## NiRuP (space group F-43m, #216)
r2SCAN meta-GGA results
unit cell volume: 152.8 Å³
number of atoms in the cell: 12

## A15 Nb₃Bi
r2SCAN meta-GGA results
cell volume (8 atoms): 153.5 Å³

## Na₂InScSe₄ (space group I-4, #82)
r2SCAN meta-GGA results
volume of the conventional unit cell: 485.5 Å³
number of formula units Z: 2
volume per atom: 30.34 Å³

## K₄Cu₂O₃ (space group C2/c, #15)
r2SCAN+U results
conventional cell volume (36 atoms): 733.0 Å³
volume per atom: 20.36 Å³

## CaPb₂Br₆ (space group R-3m, #166)
r2SCAN+rVV10 results
volume of the conventional unit cell (hexagonal axes, Z = 3): 921.8 Å³
volume per atom: 34.14 Å³

## PbTiGeO₆ (space group P2₁/c, #14)
r2SCAN+rVV10 results
cell volume (Z = 4): 388.1 Å³
volume per atom: 10.78 Å³

## tin sesquisulfide (space group R-3, #148)
DFT-LDA results
conventional cell volume (hexagonal axes): 714.7 Å³
number of formula units Z: 6

## Ca₈In₁₆O₃₁S (space group R3m, #160)
r2SCANh results
conventional cell volume (hexagonal axes, Z = 3): 2406 Å³

## Ruddlesden–Popper Sr₃Ti₂O₇
rigid-ion Morse (force field) results
conventional cell volume (24 atoms): 315.0 Å³
volume per atom: 13.13 Å³

## InGa₃Al₃P₇ (space group R3m, #160)
DFT-LDA results
cell volume V (hexagonal axes, Z = 3): 862.9 Å³
volume per atom: 20.55 Å³

## Mo₂S₃Se (space group Cm, #8)
r2SCAN+D3(BJ) results
cell volume V: 221.6 Å³
number of formula units Z: 2
volume per atom: 18.46 Å³

## trigonal silver dicyanamide (space group P3₁21, #152)
PET-OMat-S (machine-learned potential) results
remark: doubtful: it relaxed to a cell whose proportions differ from the given one's by over 8%
conventional cell volume: 330.1 Å³
number of atoms in the cell: 18

## Ag₂CdGeTe₂Se₂ (space group C2, #5)
PET-OMAD-S (machine-learned potential) results
unit cell volume (16 atoms): 453.3 Å³
volume per atom: 28.33 Å³

## CsRbLi2Br4 (space group Imm2)
PBEsol+D3 results
unit cell volume (16 atoms): 507.3 Å³

## ZrMn₃Pd₁₂ (space group P4/mmm, #123)
r2SCAN meta-GGA results
unit cell volume: 242.6 Å³
number of atoms in the cell: 16

## Ag3Cu2NiSb2 (space group R3m)
SevenNet-l3i5 (machine-learned potential) results
cell volume (hexagonal axes, 24 atoms): 415.5 Å³

## BaRh₅SnGe₂ (space group Cmcm, #63)
r2SCAN meta-GGA results
unit cell volume: 677.9 Å³
number of atoms in the cell: 36

## PbSrTi2O6 (space group I-42m)
r2SCAN meta-GGA results
cell volume V: 241.1 Å³
number of atoms in the cell: 20
volume per atom: 12.05 Å³

## Ti₃Mo₃Si₄ (space group Amm2, #38)
PET-MAD-S 1.6 (machine-learned potential) results
volume of the unit cell: 291.7 Å³
number of atoms in the cell: 20
volume per atom: 14.59 Å³

## TaCr₂ (space group Fd-3m, #227)
r2SCAN meta-GGA results
unit cell volume: 327.8 Å³
number of atoms in the cell: 24

## Mg₂Zr₂Hg (space group I4/mmm, #139)
r2SCAN meta-GGA results
unit cell volume (10 atoms): 218.5 Å³

## Fe2Co3Ni3 (space group P-4m2)
GGA-PBE results
unit cell volume: 88.55 Å³
number of atoms in the cell: 8

## GaBiC (space group R-3m)
rev-vdW-DF2 results
unit-cell volume (hexagonal axes): 326.8 Å³
number of atoms in the cell: 18
volume per atom: 18.15 Å³

## AgBr₈ (space group C2/m, #12)
vdW-DF3-opt2 results
volume of the conventional unit cell: 531.4 Å³
number of atoms in the cell: 18
volume per atom: 29.52 Å³